## HfZr₃Pd₂(110) surface (P4mm), film thickness 9.3 Å
WC results
calculated Eg: 0.00 eV

## Sc₂S₃ (C2/c)
HISS+SOC results
calculated Eg: 2.41 eV
measured: Sc2S3 (Fddd): band gap = 2.8 eV

## C15 Mg₂Gd
GGA-PBEsol results
calculated Eg: 0.00 eV

## Pb₃GeO₈ (P2), -4.5% (001) biaxial strain, out-of-plane dimension fixed
r²SCAN results
calculated Eg: 0.41 eV

## C₁₆H₁₂N₈Se₂ (P1̄)
r2SCAN+D3(BJ) results
calculated Eg: 2.10 eV

## AgPaSe₃ (C2/m)
HSE06 results
calculated Eg: 1.78 eV

## Cs₂PbSe₂O₈ (R3̄m)
HSE06 results
calculated Eg: 5.19 eV

## RbSb2Se4 (P-1)
HSE06 results
calculated Eg: 1.73 eV

## Pt₂Ge₃ (Pnma)
r²SCAN results
calculated Eg: 0.00 eV

## Na3SbSe3 (P213)
HSE06 results
calculated Eg: 2.71 eV

## Lu2Co3Ga (R-3m)
r²SCAN results
calculated Eg: 0.00 eV

## Y₂SiP (Cmcm)
r2SCAN+rVV10 results
calculated Eg: 0.00 eV

## Cu₂MgHfO₄ (Pnnm)
r²SCAN results
calculated Eg: 2.48 eV

## Fe₃Cu (Pm3̄m)
r²SCAN results
calculated Eg: 0.00 eV

## K2ZnBr4 (P21/m)
HSE06 results
calculated Eg: 4.95 eV

## CaPb₂Cl₆ (P4₂/mnm)
HSE06 results
calculated Eg: 4.64 eV